Simulation summary

Calculations on orthorhombic ordered Mg0.5Zn0.5Te (space group Pmn2_1) with r2SCAN+rVV10 yield a hole mass (along a) of 0.42 m_e, a hole mass (along c) of 0.73 m_e and a hole mass (along b) of 1.5 m_e. With DFT-r2SCAN, we obtain for ErBi2O4I (space group P4/mmm) (at 600 K) a median speed (heat carriers along the worst direction) of 1.6 km/s and a median lifetime (heat carriers along the worst direction) of 20 ps. Calculations on a magnesium substitutional on scandium (Mg_Sc) in thortveitite-type Sc2Si2O7 with DFT-HSE06 (remark: further charges may be stable) yield a transition level above valence band (0/-1) of 0.88 eV and a transition level below conduction band (0/-1) of 5.51 eV. With r2SCAN+rVV10, we obtain for monoclinic RbNI (space group P2_1/c) a mean Bader basin volume (Rb) of 30.4 Å³, a mean Bader basin volume (N) of 18.4 Å³ and a mean Bader basin volume (I) of 63.8 Å³. Calculations on a dilute Mo dopant in Al with DFT-r2SCAN (remark: it replaces Al) yield a heat of solution from its element of -0.86 eV, a heat of solution at saturation of 0.74 eV, a change of volume of -2.8 Å³ per solute atom and a strongest binding with a neighbouring vacancy of -0.28 eV. Calculations on Sr4ZrN4 (space group P-1) (at 600 K) with DFT-r2SCAN yield a median free path (heat carriers) of 12 nm, a median speed (heat carriers) of 2.6 km/s and a median lifetime (heat carriers) of 4.0 ps. Calculations on orthorhombic AgZnCo2F8 (space group Cmmm) with r2SCAN+U yield a gap slope with pressure of 7.5 meV/GPa, a calculated gap slope with log volume of -0.83 eV, a calculated least direct gap slope with log volume of -0.84 eV, a log moment slope with log volume of 0.04 and a hydrostatic bulk modulus of 111 GPa. With DFT-r2SCAN, we obtain for orthorhombic Nb6Mo5Cu (space group Immm) a nearest neighbours (Nb–Mo) of 2.75 Å and a nearest neighbours (Nb–Cu) of 2.79 Å.